DFT results

HISS gives IrNi4Zn5 (P4/mmm) a calculated energy band gap of 0.00 eV.

r2SCAN meta-GGA predicts that chalcopyrite LiInS2 (I-42d) has a calculated energy band gap of 2.71 eV. Measurements on LiInS2 (Pna21) find a band gap of 3.56 eV (298 K).

r2SCAN meta-GGA predicts that Sr5Zn5Ga2 (C2/m) has a calculated energy band gap of 0.00 eV.

DSH predicts that SnO (Pnma) has a calculated energy band gap of 2.49 eV. Experiment gives SnO (P4/nmm) a band gap of 0.7 eV.

HSE06 hybrid DFT gives V4CuTe8 (F-43m) a calculated energy band gap of 0.00 eV.

HSE06 hybrid DFT predicts that CuAlOTe (P4/nmm) has a calculated energy band gap of 0.00 eV.

HSE06 hybrid DFT gives Y2MgAu4Si3 (P-4m2) a calculated energy band gap of 0.00 eV.

HSE06 hybrid DFT gives K4Bi2O5 (P-1) a calculated energy band gap of 3.69 eV.

r2SCAN meta-GGA predicts that Y2Fe14B (P42/mnm) has a calculated energy band gap of 0.00 eV. Experimentally, it has a band gap of 0 eV (a metal, no gap).

HSE12 gives the (11-20) surface of FeCo4Ni (P3m1) (6.1 Å film) a calculated energy band gap of 0.00 eV.

HSE06 hybrid DFT predicts that AgV2O6 (P-1) has a calculated energy band gap of 1.62 eV.